Crystal	Space group	Functional	Result
NbP3O10	P21	r²SCAN	density 2.94 g/cm³; energy above competing phases 25 meV/atom; cohesive energy 5.60 eV/atom
BiCaNa3O5	P-1	r²SCAN	computed least direct gap 2.10 eV